Computed values

r²SCAN+rVV10 run on NiS (02-21)/XeF3 (10-1) stack (remark: this method failed a lab check: work of separation) finished: work per unit area to separate the interface into two free surfaces = 1.03 J/m²
r²SCAN+rVV10 run on SrF2 (111)/SrMoO4 (101) stack finished: work per unit area to separate the interface into two free surfaces = 0.519 J/m², smallest cross-interface atomic separation = 2.51 Å, interface dipole potential step ΔV = 0.360 eV
r²SCAN+rVV10 run on Ni (111) in contact with cubic perovskite-type KTaO3 (110) (remark: this method failed a lab check: a work of adhesion's change between two substrates) finished: reversible work per unit area to separate the interface into two free surfaces = 1.11 J/m², W_adh (upper limit 2 × metal surface energy) = 1.11 J/m², Young–Dupré contact angle = 123 deg
r²SCAN+rVV10 run on Ta (110)/Li2O (111) stack (remark: this method failed a lab check: work of separation) finished: work per unit area to separate the interface into two free surfaces = 0.942 J/m²
r²SCAN+rVV10 run on trigonal Pr2O3 (01-11)/MoSe2 (0001) stack, lattice match 2 finished: work per unit area to separate the interface into two free surfaces = 0.395 J/m², smallest cross-interface atomic separation = 2.77 Å, interface dipole potential step ΔV = -0.195 eV
r²SCAN+rVV10 run on Nb3Si2 (100)/cubic GaN (110) stack (remark: this method failed a lab check: work of separation) finished: work per unit area to separate the interface into two free surfaces = 2.58 J/m²
r²SCAN+rVV10 run on TiAl (101)/Gd2O3 (110) stack (remark: this method failed a lab check: work of separation) finished: work per unit area to separate the interface into two free surfaces = 1.39 J/m²
r²SCAN+rVV10 run on ZrIr3 (110)/Sb2S3 (100) stack (remark: this method failed a lab check: work of separation) finished: work per unit area to separate the interface into two free surfaces = 2.41 J/m²
r²SCAN+rVV10 run on TaS2 (0001)/VFeSb (110) stack (remark: this method failed a lab check: work of separation) finished: work per unit area to separate the interface into two free surfaces = 1.59 J/m²
r²SCAN+rVV10 run on TaS2 (0001)/Nb4O5 (201) stack finished: work per unit area to separate the interface into two free surfaces = 1.74 J/m², smallest cross-interface atomic separation = 2.45 Å, interfacial contact potential = 2.52 eV
r²SCAN+rVV10 run on PtSb (10-11)/MgF2 (110) stack (remark: this method failed a lab check: work of separation) finished: work per unit area to separate the interface into two free surfaces = 0.53 J/m²
r²SCAN+rVV10 run on P63/mmc Ti2AlC(0001) on Fm-3m PrH2(111) finished: work per unit area to separate the interface into two free surfaces = 2.55 J/m², smallest cross-interface atomic separation = 2.02 Å, interfacial contact potential = 1.88 eV